DFT results

[DFT-r2SCAN] monoclinic Ga1 Na1 P1 (space group C2/m, #12): electron effective mass m* = 0.23 m₀
[DFT-r2SCAN] Ruddlesden-Popper strontium orthotitanate (space group I4/mmm, #139): electron effective mass m* = 0.68 m₀
[r²SCAN+rVV10] double perovskite Cs2NaYBr6: electron effective mass m* = 1.70 m₀
[DFT-r2SCAN] tetragonal Cd4 S1 Se2 Te1 (space group P-4m2, #115): electron effective mass m* = 0.10 m₀
[DFT-r2SCAN] monoclinic Li1 O1 Tl1 (space group C2/m, #12) (remark: doubtful): electron effective mass m* = 0.37 m₀
[r²SCAN+rVV10] monoclinic Fr2 Mg2 Po3 (space group C2/m, #12): electron effective mass m* = 0.17 m₀
[DFT-r2SCAN] Lu(SeO3)F (space group P21/m): electron effective mass m* = 1.70 m₀
[DFT-PBEsol] rhombohedral Be3 Hg1 Se7 Zn3 (space group R3m, #160): electron effective mass m* = 0.13 m₀